DFT results

Crystal	Space group	Case	Theory	Result
C12H10Cl2N2O2	P-1, #2	-	r2SCAN+rVV10	electrons per atom (filled shells, C 2p) 2.7; band centre from the valence band top (filled shells, C 2p) -5.07 eV; electrons per atom (filled shells, H 1s) 0.7; band centre from the valence band top (filled shells, H 1s) -5.37 eV; electrons per atom (filled shells, O 2p) 4.4; band centre from the valence band top (filled shells, O 2p) -4.23 eV
AgRuTiY	P4mm, #99	-	r2SCAN+SOC	formation energy -0.3 eV/atom
CuO8P2V	P21/m, #11	-	DFT (r2SCAN)	bulk over shear modulus 1.16; longitudinal sound speed 5.40 km/s; transverse sound speed 3.42 km/s; mean sound speed 3.76 km/s; Debye temperature 500 K; minimum lattice thermal conductivity 1.4 W/(m K)
V2Se5	P21/m	-	DFT (r2SCAN)	calculated band gap 0.0 eV
TiVFeCo	F-43m	-0.8% biaxial strain in the (001) plane	MACE-MPA-0 (machine-learned potential)	volume 12 Å³/atom
Au4GaSn	C2/m, #12	119Sn Mössbauer spectroscopy	DFT (r2SCAN)	isomer shift against CaSnO3 or SnO2 (Sn) 2.37 mm/s; quadrupole splitting (Sn) 1.35 mm/s; field gradient Vzz (Sn) -16.0 ×10²¹ V/m²; field gradient's asymmetry (Sn) 0.33
Al4BaRh4	P4/nmm, #129	-	r2SCAN+rVV10	shear modulus 45 GPa; Young's modulus 108 GPa
Co2Ni2Pt3	I4mm, #107	[110] axis strained uniaxially by +2.4%	DFT (r2SCAN)	lattice constant a 2.701 Å; lattice constant c 24.77 Å; density 15.09 g/cm³; mean distance to the nearest neighbour 2.525 Å; longest distance from Co to its first shell of neighbours 2.701 Å